NaBr·2H2O (010) in P2_1/c, No. 14, H-terminated, with O beneath, from the bulk band edges | r2SCAN+rVV10 | conduction band minimum below the vacuum level 1.85 eV
AgNa2Cl3 (100) in I4/mmm, No. 139, 7.8 Å thick layer | AM05 | surface formation energy 0.29 J m⁻²
CuAl2/InGaP2(001) Schottky junction | r2SCAN with HSE06 band edges (remark: this method failed its lab check) | electron barrier height 0.64 eV | hole barrier height 1.09 eV
TlSrTeBr in R3m | r2SCAN+rVV10 | effective mass of conduction electrons within the a–b plane 0.26 m0 | electron effective mass along c 0.48 m0
KAuBr2 in R-3m | r2SCAN+rVV10 | theoretical energy gap 3.49 eV
BeCu3 in Fm-3m, No. 225 | r²SCAN | G 35 GPa | E 98 GPa
Pb8Zn(BO3)6 in R-3 | r²SCAN | B0 48 GPa
HfCaF6 in Fm-3m, No. 225 | HSE06+BSE | electron–hole binding energy of the lowest direct excitonic state 3.525 eV | lowest dipole-allowed exciton energy 6.767 eV | 589 nm refractive index with excitonic contributions included 1.464
Na2C3O2 in C2/c, No. 15 | HSE06 | high-frequency dielectric constant 2.51 | RI 1.58 | birefringence magnitude 0.268 | reflectance in the transparent region below the gap 0.051 | electronic polarizability volume 7.46 Å³ per formula unit
HfWO4 in P21/c | HSE06 | theoretical energy gap 0.19 eV
orthorhombic Cu3Sn(100)/tetragonal Sr4P2O(101) interface | r2SCAN+rVV10 | shortest interatomic distance across the interface 2.29 Å | interface dipole 2.83 eV
LiYBe2H8 in P-3m1 | r²SCAN | m*_DOS (electrons) 1.6 m0 | conduction band effective density of states Nc at room temperature 4.9e+19 cm⁻³ | energy separation between the two lowest conduction bands 0.00 eV | effective mass of a hole (m*h) 1.1 m0 | hole density-of-states effective mass 4.3 m0 | effective valence band density of states (300 K) 2.2e+20 cm⁻³
AlZnLa in Pnma, No. 62 | r²SCAN | principal EFG component Vzz at the La site 11.7 ×10²¹ V/m² | electric field gradient asymmetry η at the lanthanum nucleus 0.44 | absolute value of eQV_zz/h at the lanthanum nucleus 58.4 MHz | La NQR frequency ν_NQR (highest line) 12.3 MHz | principal EFG component Vzz at the Zn site 2.15 ×10²¹ V/m² | electric field gradient asymmetry η at the zinc nucleus 0.49
Ga2Au6Sb in C2/m, No. 12, 121Sb Mössbauer spectroscopy | r²SCAN | Sb IS vs. InSb -2.14 mm/s | Mössbauer quadrupole coupling of antimony 7.48 mm/s | principal EFG component Vzz at the Sb site -17.1 ×10²¹ V/m² | electric field gradient asymmetry η at the antimony nucleus 0.05
PtNiMnNb in Pmmm, No. 47 | r²SCAN | atomic volume 14.0 Å³ per atom
rhombohedral Ni3Se2(10-11)/antifluorite Rh2P(100) interface | r2SCAN+rVV10 | work of interfacial separation 2.70 J m⁻² | shortest interatomic distance across the interface 2.39 Å | contact potential difference Φ(Ni3Se2) − Φ(Rh2P) 0.01 eV
Ti2VO6 in P21, double counting: following, kelvin: 600 | PBEsol+DMFT at 600 K | share of the density of states projected onto magnetic ions at the poorer gap edge in dynamical mean-field theory (0 if there is no gap or a wide band sets it) 76 %
Ba3SrMg2Si4O14 in Cm, +3% uniaxial strain along [010] | r²SCAN | atomic volume 15.1 Å³ per atom
Cu2Mg2Ba3Sb4 in P-3m1, No. 164, at a temperature of 300 K | r2SCAN+rVV10 | κ_lat (a axis) 3.5 W/mK | lattice thermal conductivity along the b axis 3.5 W/mK | κL,c 2.9 W/mK
SnCo2Y2 in Cmmm, No. 65 | r²SCAN | avg. Bader charge (Y) 1.60 e | avg. Bader charge (Co) -0.98 e | avg. Bader charge (Sn) -1.24 e
IrNbB3 in Cmcm, No. 63 | r²SCAN | free-carrier plasma energy without interband screening 4.49 eV | minimum unscreened ħω_p over polarizations 3.25 eV | solar absorptance of an opaque sample 42 % | luminous transmittance of a 10 nm thick film 20 % | bandwidth of hyperbolic dispersion 0.00 eV | average interband ε₂ between 800 and 2500 nm 38
cubic double perovskite TaCrSr2O6 | r2SCAN+U | principal EFG component Vzz at the Sr site -0.006 ×10²¹ V/m² | electric field gradient asymmetry η at the strontium nucleus 0.00 | absolute value of eQV_zz/h at the strontium nucleus 0.043 MHz | Sr NQR frequency ν_NQR (highest line) 0.007 MHz | principal EFG component Vzz at the Cr site 0.049 ×10²¹ V/m² | electric field gradient asymmetry η at the chromium nucleus 0.00
AuRb2O2 in I4/mmm, No. 139 | r2SCAN+rVV10 | atomic volume 23.1 Å³ per atom
Ti3Cu2Ga4 in C2/m | r²SCAN | free-carrier plasma energy without interband screening 3.14 eV | minimum unscreened ħω_p over polarizations 2.24 eV | lowest plasmon energy ħω_pl 15.65 eV | solar absorptance of an opaque sample 49 % | luminous transmittance of a 10 nm thick film 33 % | bandwidth of hyperbolic dispersion 0.00 eV
Al7Ag2Mg3 in R-3m, No. 166 | r²SCAN | bandwidth of hyperbolic dispersion 0.00 eV | average interband ε₂ between 800 and 2500 nm 65
ordered In0.5Ga0.5AlO3 in C2/c, No. 15, positive charge carriers (holes) | r2SCAN + SOC | thermopower S with 1e+18 carriers/cm³ at 600 K 723 μV/K | thermopower S with 1e+19 carriers/cm³ at 600 K 525 μV/K | thermopower S with 1e+20 carriers/cm³ at 600 K 328 μV/K | thermopower S with 1e+21 carriers/cm³ at 600 K 140 μV/K
AuPtBa2N in P4/mmm, No. 123 | r2SCAN+rVV10 | per-atom electron population of the occupied Ba(5p) states 5.9 | band center ε_5p − EF of occupied Ba states -14.01 eV | per-atom electron population of the occupied Pt(5d) states 8.6 | band center ε_5d − EF of occupied Pt states -4.07 eV | per-atom electron population of the occupied Au(5d) states 9.9 | band center ε_5d − EF of occupied Au states -4.70 eV
Bi4Ag3CaSr2 in P-4m2, No. 115 | r2SCAN+rVV10 | free-carrier plasma energy without interband screening 3.89 eV | minimum unscreened ħω_p over polarizations 0.98 eV | lowest plasmon energy ħω_pl 11.16 eV | solar absorptance of an opaque sample 53 % | luminous transmittance of a 10 nm thick film 27 % | bandwidth of hyperbolic dispersion 0.76 eV
Hg2TeO4 in P2_1/c, No. 14 | r2SCAN+rVV10 | formation enthalpy -0.79 eV per atom
Ca4SrBa in F-43m, No. 216 | r²SCAN | d(log moment)/d(log volume) -0.02 | bulk modulus B 14.8 GPa
TiNiAl2 in Cmcm | PET-OMat-S (machine-learned potential) | atomic volume 14.6 Å³ per atom
amorphous Y0.6Ge0.4O1.7 on 4H-SiC | r2SCAN with hybrid band edges (remark: a learned potential made the glass; this method failed a lab check: barrier for electrons) | conduction band offset (CBO, Y0.6Ge0.4O1.7 relative to 4H-SiC) 0.423 eV